Q: What does r2SCAN+rVV10 give for amorphous Ge22In14S58Se6 (remark: a learned potential made the glass)?
A: The vibrational specific heat (harmonic, T = 500 K) is 0.433 J g⁻¹ K⁻¹ and the vibrational specific heat (harmonic, T = 600 K) is 0.438 J g⁻¹ K⁻¹.

Task: estimate the r2SCAN+rVV10 result for amorphous Zn0.56In0.24Si0.2O1.32 (remark: a learned potential made the glass).
Answer: vibrational specific heat (harmonic, T = 500 K) 0.562 J g⁻¹ K⁻¹ and vibrational specific heat (harmonic, T = 600 K) 0.582 J g⁻¹ K⁻¹

Task: estimate the r2SCAN+rVV10 result for amorphous Zn0.73Sn0.22In0.05Ox (remark: a learned potential made the glass).
Answer: vibrational specific heat (harmonic, T = 500 K) 0.513 J g⁻¹ K⁻¹ and vibrational specific heat (harmonic, T = 600 K) 0.527 J g⁻¹ K⁻¹

Q: What does r2SCAN+rVV10 give for amorphous Si0.6B0.4O1.8 (remark: a learned potential made the glass)?
A: The vibrational specific heat (harmonic, T = 500 K) is 1.05 J g⁻¹ K⁻¹ and the vibrational specific heat (harmonic, T = 600 K) is 1.13 J g⁻¹ K⁻¹.

Q: What does r2SCAN+rVV10 give for amorphous Si78Zr22 oxynitride with 35% N (remark: a learned potential made the glass)?
A: The vibrational specific heat (harmonic, T = 100 K) is 0.202 J g⁻¹ K⁻¹, the vibrational specific heat (harmonic, T = 150 K) is 0.329 J g⁻¹ K⁻¹, the vibrational specific heat (harmonic, T = 200 K) is 0.438 J g⁻¹ K⁻¹, the vibrational specific heat (harmonic, T = 250 K) is 0.530 J g⁻¹ K⁻¹, the vibrational specific heat (harmonic, T = 300 K) is 0.606 J g⁻¹ K⁻¹ and the vibrational specific heat (harmonic, T = 400 K) is 0.718 J g⁻¹ K⁻¹.

Task: estimate the r2SCAN result for amorphous Cu34Zr23P22Fe21 (remark: a learned potential made the glass).
Answer: vibrational specific heat (harmonic, T = 500 K) 0.396 J g⁻¹ K⁻¹ and vibrational specific heat (harmonic, T = 600 K) 0.399 J g⁻¹ K⁻¹

Task: estimate the r2SCAN+rVV10 result for amorphous In0.65W0.18Ge0.11Si0.06O1.86 (remark: a learned potential made the glass).
Answer: vibrational specific heat (harmonic, T = 100 K) 0.167 J g⁻¹ K⁻¹, vibrational specific heat (harmonic, T = 150 K) 0.238 J g⁻¹ K⁻¹, vibrational specific heat (harmonic, T = 200 K) 0.292 J g⁻¹ K⁻¹, vibrational specific heat (harmonic, T = 250 K) 0.333 J g⁻¹ K⁻¹, vibrational specific heat (harmonic, T = 300 K) 0.363 J g⁻¹ K⁻¹ and vibrational specific heat (harmonic, T = 400 K) 0.404 J g⁻¹ K⁻¹

Q: What does r2SCAN+rVV10 give for amorphous As0.22Sb0.38Te0.4 (remark: a learned potential made the glass)?
A: The vibrational specific heat (harmonic, T = 500 K) is 0.217 J g⁻¹ K⁻¹ and the vibrational specific heat (harmonic, T = 600 K) is 0.218 J g⁻¹ K⁻¹.

Task: estimate the r2SCAN+rVV10 result for amorphous Bi0.5Ta0.5O2 (remark: a learned potential made the glass).
Answer: vibrational specific heat (harmonic, T = 500 K) 0.298 J g⁻¹ K⁻¹ and vibrational specific heat (harmonic, T = 600 K) 0.307 J g⁻¹ K⁻¹

Q: What does r2SCAN+rVV10 give for amorphous silicon aluminum strontium oxynitride (Al/(Si+Al+Sr) = 0.35, Sr/(Si+Al+Sr) = 0.15, N/(N+O) = 0.11) (remark: a learned potential made the glass)?
A: The vibrational specific heat (harmonic, T = 100 K) is 0.238 J g⁻¹ K⁻¹, the vibrational specific heat (harmonic, T = 150 K) is 0.373 J g⁻¹ K⁻¹, the vibrational specific heat (harmonic, T = 200 K) is 0.487 J g⁻¹ K⁻¹, the vibrational specific heat (harmonic, T = 250 K) is 0.582 J g⁻¹ K⁻¹, the vibrational specific heat (harmonic, T = 300 K) is 0.660 J g⁻¹ K⁻¹ and the vibrational specific heat (harmonic, T = 400 K) is 0.774 J g⁻¹ K⁻¹.

Task: estimate the r2SCAN+rVV10 result for amorphous As0.23Sb0.23Se0.54 (remark: a learned potential made the glass).
Answer: vibrational specific heat (harmonic, T = 500 K) 0.279 J g⁻¹ K⁻¹ and vibrational specific heat (harmonic, T = 600 K) 0.281 J g⁻¹ K⁻¹

Q: What does r2SCAN+rVV10 give for amorphous Al80Zr20 oxide (remark: a learned potential made the glass)?
A: The vibrational specific heat (harmonic, T = 500 K) is 0.838 J g⁻¹ K⁻¹ and the vibrational specific heat (harmonic, T = 600 K) is 0.879 J g⁻¹ K⁻¹.